| Compound | Symmetry | Theory | Result | experimental value |
|---|---|---|---|---|
| NbAl | P-3m1 | DFT (PBEsol) | ρ_calc 5.864 g cm⁻³; average distance from each atom to its closest neighbor 2.817 angstrom; unit-cell edge length a 2.896 angstrom; lattice parameter c 9.349 angstrom; mean distance between the niobium site and the 12 closest atoms 2.914 angstrom | - |
| CeNiZn | P-62m | DFT (r2SCAN) | ρ_calc 8.12 g cm⁻³; energy of cohesion 3.73 eV per atom; electronic DOS g(E_F) 1.06 per eV per atom | - |
| hexagonal Co2La | P6/mmm, no. 191 | DFT (r2SCAN) | ρ_calc 7.19 g cm⁻³; energy of cohesion 4.46 eV per atom; electronic DOS g(E_F) 0.28 per eV per atom | - |
| cubic Ru2Sc | Fd-3m, no. 227 | DFT (PBE) | ρ_calc 8.33 g cm⁻³; energy of cohesion 6.21 eV per atom; electronic DOS g(E_F) 1.13 per eV per atom | - |
| tetragonal USeS | P4/nmm, no. 129 | DFT (r2SCAN) | ρ_calc 8.47 g cm⁻³; E_compound − E_competing phases 86 meV per atom; energy of cohesion 5.29 eV per atom | - |
| GeS2 | I-42d | DFT (r2SCAN) | ρ_calc 3.12 g cm⁻³; E_compound − E_competing phases 7 meV per atom; energy of cohesion 3.66 eV per atom | GeS2 (orthorhombic, Fdd2): density 2.94 g/cm³ (287 K); GeS2 (phase not stated): cohesive energy 3.63 eV per atom (heats of formation) |
| Sr4CuFe3O12 | Im-3m | DFT (r2SCAN) | ρ_calc 5.75 g cm⁻³; E_compound − E_competing phases 12 meV per atom; energy of cohesion 5.07 eV per atom; electronic DOS g(E_F) 0.20 per eV per atom | - |
| tetragonal AuRbP | P4_12_12, no. 92 | r2SCAN+rVV10 | ρ_calc 6.23 g cm⁻³; E_compound − E_competing phases 83 meV per atom; energy of cohesion 3.19 eV per atom | - |
| NaVTeO6 | Ima2 | DFT (r2SCAN) | ρ_calc 3.95 g cm⁻³; E_compound − E_competing phases 36 meV per atom; energy of cohesion 4.56 eV per atom | - |
| hexagonal LaHTe | P-6m2, no. 187 | r2SCAN+rVV10 | ρ_calc 6.50 g cm⁻³; E_compound − E_competing phases -109 meV per atom; energy of cohesion 4.53 eV per atom | - |
| K2AgBi | Cmcm | r2SCAN+rVV10 | ρ_calc 4.72 g cm⁻³; E_compound − E_competing phases -17 meV per atom; energy of cohesion 2.29 eV per atom | - |
| NaBP2O7 | P2/c | r2SCAN+rVV10 | ρ_calc 2.33 g cm⁻³; E_compound − E_competing phases 40 meV per atom; energy of cohesion 5.58 eV per atom | - |